[DFT-r2SCAN] Y₃ZrRh₄ (space group P4/mmm): unit-cell volume = 155.4 Å³, number of atoms in the cell = 8, volume per atom = 19.42 Å³
[CHGNet 0.3.0+D3(BJ) (machine-learned potential)] Rb2VF2Cl4 (space group C2/m): unit-cell volume (18 atoms) = 447.9 Å³
[DFT-r2SCAN] SrY₂Si₃O₁₀ (space group P2₁/m): unit-cell volume = 422.4 Å³, number of formula units Z = 2
[DFT-r2SCAN] V₂CuPtPd₁₂ (space group I4/mmm): unit-cell volume = 462.2 Å³, number of formula units Z = 2
[PET-OMAD-S+D3(BJ) (machine-learned potential)] CuSbCl₄ (space group C2/m): unit-cell volume (12 atoms) = 271.0 Å³
[DFT-PBE] HfZrN2 (space group P-6m2): unit-cell volume = 47.73 Å³, number of formula units Z = 1
[MACE-MPA-0 (machine-learned potential)] Co₄Ti₃Al (space group Im-3m): unit-cell volume = 203.6 Å³, number of formula units Z = 2
[DFT-PBEsol] AgInFe₄O₈ (space group F-43m) (remark: not the ground state): unit-cell volume = 641.9 Å³, number of atoms in the cell = 56, volume per atom = 11.46 Å³
[PET-OMAD-S (machine-learned potential)] L12 Pt₃Cd: unit-cell volume (Z = 1) = 62.91 Å³
[DFT-PBEsol] Li2MgTiCu2Ga2 (space group P-4m2): unit-cell volume (8 atoms) = 107.9 Å³, volume per atom = 13.49 Å³
[DFT-r2SCAN] LaEuAs (space group I4/mmm): unit-cell volume = 350.0 Å³, number of atoms in the cell = 12
[DFT-PBE] CsCl-type ScPt: unit-cell volume (Z = 1) = 36.06 Å³
[PET-OMat-S (machine-learned potential)] Zn2SSe (space group Pmc21): unit-cell volume = 175.0 Å³, number of atoms in the cell = 8
[DFT-r2SCAN] CrNiB (space group Pnma): unit-cell volume (12 atoms) = 112.9 Å³, volume per atom = 9.410 Å³
[rev-vdW-DF2] NaMgAs (space group R-3m): unit-cell volume (hexagonal axes) = 421.6 Å³, number of formula units Z = 6
[r²SCAN+U+rVV10] manganese dioxide (space group Pbcn): unit-cell volume (12 atoms) = 108.6 Å³, volume per atom = 9.050 Å³